DFT results

formula & space group & theory & result \\
\hline
BaSrPd & Pnma & r²SCAN & volume of the conventional unit cell 444.0 Å³; number of atoms in the cell 12 \\
Ta5As4 & I4/m & GGA-PBEsol & cell volume V (Z = 2) 324.7 Å³ \\
Sc-Ru-In compound ScRuIn & P-62m & GGA-PBEsol & volume of the conventional unit cell 163.8 Å³; number of formula units Z 3 \\
cadmium aluminum chloride CdAlCl$_{4}$ & P-1 & r2SCAN+D3(BJ) & cell volume 325.3 Å³; number of formula units Z 2 \\
ScInN2 & P4/mmm & GGA-PBE & unit-cell volume 49.36 Å³; number of atoms in the cell 4 \\
GeCO$_{4}$ & F-43m & LDA & conventional cell volume 348.2 Å³; number of atoms in the cell 24 \\
La-Ag-Al compound LaAg$_{3}$Al$_{2}$ & P6/mmm & HSE & unit-cell volume (Z = 1) 122.9 Å³; volume per atom 20.49 Å³ \\
tantalum zirconium nitride Ta$_{4}$ZrN$_{5}$ & P-6m2 & GGA-PBEsol & unit cell volume (Z = 1) 108.6 Å³; volume per atom 10.86 Å³ \\